{"formula": "monolayer SnS2 on Al(111)", "xc": "r2SCAN+rVV10", "remark": "the sheet didn't stay whole", "unrelaxed work of separation [J/m²]": 6.59, "spacing [Å]": 1.64, "work function of the contact [eV]": 4.12, "change of vacuum level on adding the sheet [eV]": 1.87}
{"formula": "Y3Rh3Ga8", "sg": "Immm, No. 71", "xc": "r2SCAN", "highest phonon energy [meV]": 32}
{"formula": "H4CoNBr3", "sg": "P63", "xc": "PET-OMat-S (machine-learned potential)", "elastic constant C11 [GPa]": -50.65, "elastic constant C12 [GPa]": 109.6, "elastic constant C13 [GPa]": 5.77, "elastic constant C33 [GPa]": 34.95, "elastic constant C44 [GPa]": -27.26}
{"formula": "YAm6O12", "sg": "R-3, No. 148", "xc": "r2SCAN", "states at the Fermi level [per eV per atom]": 0.56}
{"formula": "Hg3BeTe4", "sg": "I-42m, No. 121", "case": "temperature: 600, bands: hse06, carriers: holes, doping: 19", "xc": "AMSET without the carriers' screening of phonons (r2SCAN's bands fitted to HSE06's, with spin-orbit coupling)", "Seebeck coefficient with 10¹⁹ holes per cm³ at 600 K by AMSET [μV/K]": 343, "peak power factor with holes at 600 K by AMSET [μW/(cm K²)]": 12.5, "peak power factor with holes at 600 K by AMSET along the best axis [μW/(cm K²)]": 12.7, "ratio of the best axis's peak power factor with holes at 600 K by AMSET to the worst axis's at that doping": 1.0, "peak figure of merit with holes at 600 K for an assumed lattice": 0.49}
{"formula": "Sr2CaGa2Ge2", "sg": "Immm", "case": "(010) surface, 9.2 Å film", "xc": "r2SCAN", "work function [eV]": 3.37}
{"formula": "RbTlSe4", "sg": "Cm, No. 8", "xc": "r2SCAN+rVV10", "energy of formation [eV/atom]": -0.48}
{"formula": "SrYAg2", "sg": "Amm2", "xc": "r2SCAN", "resistivity times mean free path along worst axis [×10⁻¹⁶ Ω m²]": 28.7}
{"formula": "SiHI3", "sg": "P6_3, No. 173", "case": "under 2 GPa", "xc": "HSE06+BSE", "binding energy of the lowest direct exciton [eV]": 0.847, "energy of the lowest bright exciton [eV]": 3.616, "refractive index at 589 nm with excitons": 2.317}
{"formula": "ordered Sr1.25Ca0.75Si", "sg": "Pm, No. 6", "xc": "r2SCAN with spin–orbit coupling", "remark": "The undoped crystal's own electrons and holes change the coefficient by 10 μV/K or more up to 10¹⁸ per cm³ at 600 K and up to 10¹⁹ at 900 K, and the second set's often at heavier doping and lower temperature too. Those values, of which some even have their sign reversed, hang on the gap, and on giving electrons and holes the same relaxation time. r2SCAN usually makes a gap too narrow. HSE06 gives these bands a gap of 0.84 eV", "undoped Seebeck coefficient (best conducting, 600 K) [μV/K]": -405, "undoped Seebeck coefficient (best conducting, 900 K) [μV/K]": -299, "undoped Seebeck coefficient (second, 900 K) [μV/K]": -96, "undoped Seebeck coefficient (third, 600 K) [μV/K]": -540, "undoped Seebeck coefficient (third, 900 K) [μV/K]": -396}
{"formula": "ZnGa6Sn", "sg": "P-1, No. 2", "xc": "r2SCAN", "wavelength (dip in reflectance) [nm]": 630, "reflectance (dip in reflectance) [%]": 77}
{"formula": "MgO", "sg": "Fm-3m", "case": "Ga on Mg's site next to a vacancy of O", "xc": "r2SCAN", "transition level above valence band (+3/+2) [eV]": 1.27, "transition level above valence band (+2/+1) [eV]": 1.92, "transition level above valence band (+1/0) [eV]": 4.68, "transition level above valence band (0/-1) [eV]": 5.16}